Computed values

crystal & symmetry & system & functional & remark & highest optical phonon frequency at Γ [cm⁻¹] \\
\hline
lanthanum gallium oxide La$_{4}$Ga$_{2}$O$_{9}$ & P2$_{1}$/c & - & r²SCAN & without LO-TO splitting & 768 \\
BaLaCuTeSe$_{2}$ & Cmcm & - & r²SCAN+rVV10 & has imaginary modes; without LO-TO splitting & 182 \\
BaIrSiO6 & P312 & -1% uniaxial strain along [11-20] & r²SCAN & without LO-TO splitting & 752 \\
TaPd2Al & P4/mmm & +2% biaxial strain in the (001) plane, other dimensions held & r²SCAN & without LO-TO splitting & 272 \\
RbSr(BH$_{4}$)$_{3}$ & Pna2$_{1}$ & - & r²SCAN & without LO-TO splitting & 2479 \\
Ta4AlW5 & P4/mmm & - & GGA-PBEsol & without LO-TO splitting & 347 \\
Pb4SSeTe2 & Pm & - & LDA & without LO-TO splitting & 191 \\
La2PtSi3 & Imm2 & - & r²SCAN & without LO-TO splitting & 393 \\
CuGaGeTe$_{4}$ & I$\bar{4}$ & - & r²SCAN+rVV10 & without LO-TO splitting & 229 \\
CH$_{10}$AlFN$_{2}$O$_{6}$P$_{2}$ & Cmcm & - & r²SCAN+rVV10 & without LO-TO splitting & 3237 \\
hafnium tungsten silicide HfWSi & Pnma & - & GGA-PBEsol & without LO-TO splitting & 419 \\
lanthanum iron aluminum oxide La$_{2}$FeAlO$_{6}$ & I4/m & +3% biaxial strain in the (001) plane, other dimensions held & GGA-PBEsol & not the ground state; without LO-TO splitting & 665 \\
NiAuPb$_{2}$ intermetallic & P$\bar{3}$m1 & -3.6% biaxial strain in the (10-10) plane & GGA-PBEsol & without LO-TO splitting & 245 \\
Rb2ZrCl2I4 & C2/m & +1% biaxial strain in the (001) plane & r²SCAN & without LO-TO splitting & 308 \\
Sr$_{3}$ZnGe$_{2}$O$_{8}$ & P$\bar{3}$m1 & - & r²SCAN & has imaginary modes; without LO-TO splitting & 868 \\
KNCO & R3m & - & r²SCAN & without LO-TO splitting & 2234 \\